Computed values

With r2SCAN+U+rVV10, we obtain for KZnCrCl$_6$ (space group P-31c) an EFG V$_{zz}$ (K) of -1.41 ×10²¹ V/m², an EFG asymmetry (K) of 0.00, a magnitude of the K quadrupole coupling constant of 2.05 MHz, a highest K NQR frequency of 1.03 MHz, an EFG V$_{zz}$ (Zn) of 0.42 ×10²¹ V/m² and an EFG asymmetry (Zn) of 0.00.

Calculations on MgPd$_5$In$_2$ (space group I4/mmm) with r²SCAN yield an EFG V$_{zz}$ (Mg) of 0.22 ×10²¹ V/m², an EFG asymmetry (Mg) of 0.00, a magnitude of the Mg quadrupole coupling constant of 1.06 MHz, a highest Mg NQR frequency of 0.317 MHz, an EFG V$_{zz}$ (In) of -1.76 ×10²¹ V/m² and an EFG asymmetry (In) of 0.00.

With r2SCAN+rVV10, we obtain for C$_8$H$_2$I$_3$NO$_4$Pb (space group P3$_1$) an EFG V$_{zz}$ (Pb) of 9.02 ×10²¹ V/m², an EFG asymmetry (Pb) of 0.94, an EFG V$_{zz}$ (N) of -7.44 ×10²¹ V/m², an EFG asymmetry (N) of 0.43, a magnitude of the N quadrupole coupling constant of 3.68 MHz and a highest N NQR frequency of 3.15 MHz.

Calculations on RbCuSbCl$_5$ (space group C2/c) with r2SCAN+rVV10 yield an EFG V$_{zz}$ (Rb) of 4.78 ×10²¹ V/m², an EFG asymmetry (Rb) of 0.21, a magnitude of the Rb quadrupole coupling constant of 15.4 MHz, a highest Rb NQR frequency of 7.76 MHz, an EFG V$_{zz}$ (Cu) of -0.72 ×10²¹ V/m² and an EFG asymmetry (Cu) of 0.41.

With r²SCAN, we obtain for La8Ga2Sb (space group C2/m) an EFG V$_{zz}$ (Ga) of 2.07 ×10²¹ V/m², an EFG asymmetry (Ga) of 0.48, a magnitude of the Ga quadrupole coupling constant of 8.55 MHz, a highest Ga NQR frequency of 4.43 MHz, an EFG V$_{zz}$ (Sb) of -4.87 ×10²¹ V/m² and an EFG asymmetry (Sb) of 0.75.

With r²SCAN, we obtain for NiIrB (space group Fdd2) an EFG V$_{zz}$ (Ni) of -2.24 ×10²¹ V/m², an EFG asymmetry (Ni) of 0.67, a magnitude of the Ni quadrupole coupling constant of 8.77 MHz, a highest Ni NQR frequency of 4.70 MHz, an EFG V$_{zz}$ (B) of -0.95 ×10²¹ V/m² and an EFG asymmetry (B) of 0.69.

Calculations on CoRh$_2$InB (space group P4/mmm) with r²SCAN yield an EFG V$_{zz}$ (In) of -3.53 ×10²¹ V/m², an EFG asymmetry (In) of 0.07, a magnitude of the In quadrupole coupling constant of 65.8 MHz, a highest In NQR frequency of 11.0 MHz, an EFG V$_{zz}$ (B) of 0.11 ×10²¹ V/m² and an EFG asymmetry (B) of 0.77.

With r²SCAN, we obtain for CuAuAl (space group I4mm) an EFG V$_{zz}$ (Cu) of -3.13 ×10²¹ V/m², an EFG asymmetry (Cu) of 0.00, a magnitude of the Cu quadrupole coupling constant of 16.7 MHz, a highest Cu NQR frequency of 8.33 MHz, an EFG V$_{zz}$ (Al) of -0.76 ×10²¹ V/m² and an EFG asymmetry (Al) of 0.00.

With r2SCAN+U, we obtain for Ba$_3$NiGe$_2$O$_8$ (space group P-3m1) an EFG V$_{zz}$ (Ni) of -0.063 ×10²¹ V/m², an EFG asymmetry (Ni) of 0.18, a magnitude of the Ni quadrupole coupling constant of 0.247 MHz, a highest Ni NQR frequency of 0.124 MHz, an EFG V$_{zz}$ (Ge) of -7.30 ×10²¹ V/m² and an EFG asymmetry (Ge) of 0.01.

Calculations on BaPaPO2 (space group P4mm) with r²SCAN yield an EFG V$_{zz}$ (P) of -0.25 ×10²¹ V/m², an EFG asymmetry (P) of 0.00, an EFG V$_{zz}$ (O) of 0.71 ×10²¹ V/m², an EFG asymmetry (O) of 0.31, a magnitude of the O quadrupole coupling constant of 0.437 MHz and a highest O NQR frequency of 0.129 MHz.

Calculations on Sr$_3$LaAl$_3$TaO$_{12}$ (space group Cmmm) with r²SCAN yield an EFG V$_{zz}$ (La) of -4.81 ×10²¹ V/m², an EFG asymmetry (La) of 0.72, a magnitude of the La quadrupole coupling constant of 24.0 MHz, a highest La NQR frequency of 4.85 MHz, an EFG V$_{zz}$ (Ta) of 5.74 ×10²¹ V/m² and an EFG asymmetry (Ta) of 0.61.

With r²SCAN, we obtain for Na3Sr2PdO6 (space group C2/m) an EFG V$_{zz}$ (Sr) of 7.11 ×10²¹ V/m², an EFG asymmetry (Sr) of 0.44, a magnitude of the Sr quadrupole coupling constant of 52.5 MHz and a highest Sr NQR frequency of 8.61 MHz.

With r2SCAN+rVV10, we obtain for NH$_4$Al(CO$_3$)(OH)$_2$ (space group Pnma) an EFG V$_{zz}$ (N) of -0.30 ×10²¹ V/m², an EFG asymmetry (N) of 0.94, a magnitude of the N quadrupole coupling constant of 0.150 MHz, a highest N NQR frequency of 0.148 MHz, an EFG V$_{zz}$ (Al) of -0.58 ×10²¹ V/m² and an EFG asymmetry (Al) of 0.04.

Calculations on K$_6$SbO$_5$Br (space group F-43m) with r2SCAN+rVV10 yield an EFG V$_{zz}$ (K) of 4.74 ×10²¹ V/m², an EFG asymmetry (K) of 0.03, a magnitude of the K quadrupole coupling constant of 6.92 MHz, a highest K NQR frequency of 3.46 MHz, an EFG V$_{zz}$ (Sb) of 0.00 ×10²¹ V/m² and an EFG V$_{zz}$ (Br) of 0.00 ×10²¹ V/m².

With r²SCAN, we obtain for Hf$_4$PdN$_2$ (space group Cmcm) an EFG V$_{zz}$ (N) of 0.34 ×10²¹ V/m², an EFG asymmetry (N) of 0.85, a magnitude of the N quadrupole coupling constant of 0.170 MHz and a highest N NQR frequency of 0.163 MHz.

Calculations on Ti$_2$V$_3$Co (space group R-3m) with r²SCAN yield an EFG V$_{zz}$ (Ti) of -2.91 ×10²¹ V/m², an EFG asymmetry (Ti) of 0.00, a magnitude of the Ti quadrupole coupling constant of 17.4 MHz, a highest Ti NQR frequency of 3.72 MHz, an EFG V$_{zz}$ (V) of -0.92 ×10²¹ V/m² and an EFG asymmetry (V) of 0.47.